First-principles data

PET-MAD-S 1.6 (machine-learned potential) gives Hf3SnSe8 (C2/m) a conventional cell volume of 609.5 Å³ and a number of formula units Z of 2. r²SCAN+rVV10 predicts that CsLiGd2S4 (Cmcm) has a volume of the unit cell of 801.6 Å³, a number of formula units Z of 4 and a volume per atom of 25.05 Å³. PBE+D3(BJ) predicts that Nb2W2S7Se (Pm) has a volume of the unit cell of 219.5 Å³, a number of formula units Z of 1 and a volume per atom of 18.30 Å³. MACE-MPA-0 (machine-learned potential) predicts that CoAg (P-3m1) has a unit cell volume (4 atoms) of 58.98 Å³. PET-OMAD-S+D3(BJ) (machine-learned potential) gives zinc-blende beryllium monosulfide (F-43m) a conventional cell volume of 110.2 Å³ and a number of formula units Z of 4. PET-OMat-S (machine-learned potential) predicts that NiTaNbMo3 (Cmm2) has a cell volume V (12 atoms) of 188.9 Å³ and a volume per atom of 15.74 Å³. vdW-DF-cx gives RhCo7 (Fmmm) a unit cell volume (Z = 4) of 352.2 Å³ and a volume per atom of 11.01 Å³. MACE-MPA-0 (machine-learned potential) gives GeCr2VSeS5 (P1) a unit cell volume of 183.8 Å³ and a number of atoms in the cell of 10. r²SCAN+rVV10 gives NbSeF9 (R3) a volume of the conventional unit cell (hexagonal axes, 132 atoms) of 1942 Å³. DFT-PBEsol predicts that Cd2LaPt (Cmcm) has a volume of the unit cell of 360.7 Å³, a number of formula units Z of 4 and a volume per atom of 22.54 Å³. AM05 gives TaMoCN (P3m1) a unit cell volume (Z = 1) of 41.85 Å³ and a volume per atom of 10.46 Å³. DFT (LDA) predicts that ZrNbFe2P2 (Pmn21) has a unit cell volume of 153.9 Å³ and a number of formula units Z of 2.